Simulation summary

titanium nitride bromide [P4/nmm] by r2SCAN meta-GGA -> total magnetic moment per formula unit 0.00 μB
LiHgCl₃ [Pnma] by r2SCAN+rVV10 -> total magnetic moment per formula unit 0.00 μB
silver tetrachloroaurate [C2/c] by r2SCAN+D4 -> total magnetic moment per formula unit 0.00 μB
FeCo₂Pt₃ [Cm] by optB88-vdW (remark: another spin order may be lower) -> total magnetic moment per formula unit 7.15 μB
Ga₂ICl₇ [C2] by r2SCAN+D4 -> total magnetic moment per formula unit 0.00 μB
Ni₃Al₂ [R3̄m] by r2SCAN meta-GGA -> total magnetic moment per formula unit 0.00 μB
TiIn₂Ge [Pc] by r2SCAN meta-GGA -> total magnetic moment per formula unit 0.00 μB
Re₂RhB [Cmcm] by r2SCAN meta-GGA -> total magnetic moment per formula unit 0.00 μB
AlHf₄Se₈ [F4̄3m] by r2SCAN+rVV10 -> total magnetic moment per formula unit 0.00 μB
Ir₄Pt₂Al₃Co₃ [I4/mmm] by rVV10 (remark: another spin order may be lower) -> total magnetic moment per formula unit 4.21 μB
Li₃Al₄ [P4̄m2] by r2SCAN meta-GGA -> total magnetic moment per formula unit 0.00 μB
RaMg₂Sb₂ [P3̄m1] by optB86b-vdW -> total magnetic moment per formula unit 0.00 μB
potassium palladium(II) chloride [I4/mmm] by r2SCAN+rVV10 -> total magnetic moment per formula unit 0.00 μB
FeSiAl [I4mm] by r2SCAN meta-GGA (remark: other calculations of this phase find no net moment) -> total magnetic moment per formula unit 1.00 μB
YMgAg [P6̄2m] by r2SCAN meta-GGA -> total magnetic moment per formula unit 0.00 μB
ScWN₂ [P6₃/mmc] by r2SCAN meta-GGA -> total magnetic moment per formula unit 0.00 μB